Rb2PaOs3O12 (C2), 189Os Mössbauer spectrum; r2SCAN; mean isomer shift against a source of ¹⁸⁹Ir -0.61 mm/s